Computed values

Crystal  Space group  Theory  Result
Ti2AgAl3  P3m1  PBEsol  volume per atom 16 Å³ per atom
NaCo2As3O10  P-1  HSE06  calculated E_g 3.5 eV
SrAu5Sn2  Immm  r2SCAN  hyperbolic window width 0.00 eV; ⟨ε_2^inter⟩ (800–2500 nm) 36
KCdAs  P4/nmm  r2SCAN+rVV10  arsenic electric field gradient (V_zz) 1.57 ×10²¹ V/m²; (V_xx − V_yy)/V_zz at the As site 0.00; magnitude of C_Q(As) 11.8 MHz; frequency of the uppermost As NQR line 5.92 MHz
cubic SrTiO3(110)/cubic BeTe(110) junction  -  r2SCAN+rVV10  interface separation energy 1.53 J m⁻²; shortest nearest-neighbour distance across the interface 1.56 angstrom; interface dipole Δ -1.73 eV
Ba2InSe4  P-1  HSE06  calculated E_g 2.0 eV
CaIr2In3  Cmcm  r2SCAN  imaginary part of the dielectric constant due to interband transitions at 0.5 eV 83; imaginary part of the dielectric constant due to interband transitions at 0.75 eV 42; imaginary part of the dielectric constant due to interband transitions at 1 eV 25; imaginary part of the dielectric constant due to interband transitions at 1.25 eV 17; imaginary part of the dielectric constant due to interband transitions at 1.5 eV 13; imaginary part of the dielectric constant due to interband transitions at 2 eV 14
Cd5Pb3S7Te  Cm  GW (G0W0 from r2SCAN)  calculated E_g 2.7 eV